Calculated properties

ordered Y2CSe0.5S0.5 (#160), 1 + 1 superlattice
functional: PBEsol
heat of formation: -1.2 eV per atom

PtAuTe4 (C2/m)
functional: r2SCAN+rVV10
heat of formation: -0.2 eV per atom

CaTi2SnO6 (#38)
functional: HSE06
heat of formation: -2.8 eV per atom

RhSbTeO6 (#2)
functional: r2SCAN+rVV10
heat of formation: -1.3 eV per atom

Zr4PtCu (#65)
functional: r2SCAN
heat of formation: -0.4 eV per atom

CuYIn (P63/mmc)
functional: HSE06
heat of formation: -0.5 eV per atom

La6Ti2O5S8 (P21/m)
functional: r2SCAN
heat of formation: -2.9 eV per atom

ZnAs (Imm2)
functional: r2SCAN
heat of formation: -0.1 eV per atom

Y3Mg3PtZn2 (#189)
functional: r2SCAN
heat of formation: -0.5 eV per atom

Ca3P6O6N8 (#147)
functional: r2SCAN
heat of formation: -1.7 eV per atom

Ca4AsP11 (P1)
functional: r2SCAN
heat of formation: -0.7 eV per atom

ScSI (Pmmn)
functional: LDA
heat of formation: -1.7 eV per atom

MgSn2P2 (#36)
functional: MACE-MPA-0 (machine-learned potential)
heat of formation: -0.2 eV per atom

LiKSO4 (I-4)
functional: HSE06
heat of formation: -2.0 eV per atom

LaAc3S6 (#148)
functional: r2SCAN+rVV10
heat of formation: -2.5 eV per atom

wurtzite CdSe (P63mc)
functional: HSE06
heat of formation: -0.8 eV per atom
experimental value: formation enthalpy -142.6 kJ/mol (α, 298.15 K, Knudsen/torsion effusion)

Sr2Pt3AgGe4 (#115)
functional: r2SCAN
heat of formation: -0.7 eV per atom

BaAu2SnSe3S (P1)
functional: r2SCAN+rVV10
heat of formation: -0.8 eV per atom

Hf2ZrCu (#123)
functional: r2SCAN
heat of formation: -0.1 eV per atom

Cu2MgIn2S5 (#8)
functional: HSE06
heat of formation: -0.8 eV per atom

HgMnTe (#129)
functional: HSE06
heat of formation: -0.5 eV per atom

ordered Ga0.2In0.6Al0.2N (#44)
functional: r2SCAN
heat of formation: -0.4 eV per atom

PtV2SnS8 (P2/m)
functional: HSE06+D3(BJ)
heat of formation: -0.8 eV per atom

CsAlMo2O8 (P-3m1)
functional: r2SCAN
heat of formation: -2.5 eV per atom